DFT results

Hf3TaFe4 (space group P4/mmm)
functional: r²SCAN
remark: other calculations of this phase find no net moment
net magnetic moment: 1.21 μB per formula unit

barium iron tantalate (Ba2FeTaO6) (space group Fm-3m)
functional: PBEsol
remark: not the ground state
magnetic moment per formula unit: 4.97 μB

VCo3N (space group P4/mmm)
functional: PBEsol
remark: doubtful; another spin order may be lower
net moment per formula unit: 2.87 μB

Ba24N8BrF23 (space group P1)
functional: r²SCANh
total magnetic moment: 0.00 μB/formula unit

Fe2Co5Ir (space group I4/mmm)
functional: r²SCAN
total spin moment per formula unit: 16.20 μB

Fe6PtPdNi2 (space group P4mm)
functional: HISS
remark: another spin order may be lower
net magnetic moment: 20.62 μB/formula unit

Sr2Mn2PdSb4 (space group P4mm)
functional: PBE
magnetic moment: 0.00 μB/formula unit

BaCeN2 (space group Cm)
functional: r²SCAN
magnetic moment per formula unit: 0.00 μB

Ba2FeN2 (space group I4/mmm)
functional: r²SCAN
remark: the magnetic order is undecided
total magnetic moment per formula unit: 0.00 μB

KNiPS4 (space group I4/mcm)
functional: r²SCAN
net magnetic moment: 0.00 μB per formula unit

Er4P3I (space group P63/mmc)
functional: r²SCAN
remark: 4f moments left out
magnetic moment: 0.00 μB/formula unit

BiRhTe (space group P213)
functional: r²SCAN
magnetic moment: 0.00 μB/formula unit

MnFe15 (space group Pm-3m)
functional: r²SCAN
magnetic moment: 43.83 μB per formula unit

Ag2Cu2TeO6 (space group C2/m)
functional: HSEsol
remark: not the ground state
net moment per formula unit: 2.00 μB

lithium magnesium orthosilicate (Li2MgSiO4) (space group I-4)
functional: r²SCAN
magnetic moment: 0.00 μB per formula unit

CeCoAl4 (space group Pmma)
functional: PBEsol
magnetic moment: 0.9 μB/formula unit

neodymium copper oxide (Nd2CuO4) (space group I4/mmm)
functional: PBEsol
remark: other calculations of this phase find no net moment
net magnetic moment per formula unit: 5.60 μB

CoCu2 (space group P-3m1)
functional: LDA (VWN)
total magnetic moment: 1.45 μB per formula unit

CdGaSbSe (space group R3m)
functional: r²SCAN+rVV10
magnetic moment: 0.00 μB/formula unit

NaMn3Ru4O12 (space group Im-3)
functional: r²SCAN
remark: another spin order may be lower
magnetic moment: 18.0 μB/formula unit

TlBaAl3O6 (space group P-43m)
functional: r²SCAN
total magnetic moment: 0.00 μB/formula unit

LiHf4Al4C7 (space group P-3m1)
functional: r²SCAN
net moment: 0.00 μB/formula unit

BaV4O8 (space group C2/m)
functional: HSE06
remark: the magnetic order is undecided
magnetic moment: 6.00 μB per formula unit

Zr4BN (space group Cmmm)
functional: r²SCAN
total magnetic moment per formula unit: 0.00 μB

Zn2PoO3Cl2 (space group P21/m)
functional: r²SCAN+rVV10
net magnetic moment: 0.00 μB/formula unit

CrMoPd8 (space group P4/m)
functional: PBEsol
remark: not the ground state
net magnetic moment: 2.69 μB/formula unit

SrMgBeAl2N4 (space group P2/m)
functional: HSE06
magnetic moment: 0.00 μB per formula unit

MgVCo4Ga2 (space group P4/mmm)
functional: vdW-DF-cx
remark: another spin order may be lower
magnetic moment: 1.02 μB per formula unit

Tl2Te3(PF6)2 (space group P1)
functional: r²SCAN+rVV10
total spin moment: 0.00 μB/formula unit

CuIn3O6 (space group Ia-3)
functional: r²SCAN
total spin moment: 0.00 μB per formula unit

rutile-type iridium(IV) oxide
functional: r²SCAN+rVV10
net magnetic moment: 0.00 μB/formula unit

Cr12Ge6O27Cl4F2 (space group C2)
functional: r²SCAN+U+rVV10
net magnetic moment: 0.00 μB per formula unit